[r2SCAN+U] O3 W1 Zn1 (#70): heat of formation = -1.8 eV atom⁻¹
[HSE06] Co1 Ge2 Ru1 Y1 (#119) (remark: doubtful: it includes the strain energy of another functional's geometry): heat of formation = -0.6 eV atom⁻¹
[r2SCAN+rVV10] ordered SnTe₀.₂₅Se₀.₇₅ (#31): heat of formation = -0.4 eV atom⁻¹
[r2SCAN+U] Ca2 Ho1 O6 U1 (#146): heat of formation = -3.6 eV atom⁻¹
[r2SCAN+rVV10] Br2 Ge1 I1 Tl1 (#8): heat of formation = -0.6 eV atom⁻¹
[AM05] Pt2B (Pnnm) (remark: doubtful: it includes the strain energy of another functional's geometry): heat of formation = -0.3 eV atom⁻¹
[r2SCAN+rVV10] C₁₀H₄ClMnO₄S (#2): heat of formation = -0.4 eV atom⁻¹
[r²SCAN] Au2 Cd1 I4 (#121): heat of formation = -0.4 eV atom⁻¹
[PBEsol] Al1 Mg1 Ni2 (#225): heat of formation = -0.4 eV atom⁻¹
[r²SCAN] Sc2MgC (R-3m): heat of formation = -0.5 eV atom⁻¹
[vdW-DF2] half-Heusler ZrNiSn: heat of formation = -0.6 eV atom⁻¹
[r²SCAN] Al3 Ir4 Ti1 (#139): heat of formation = -1.0 eV atom⁻¹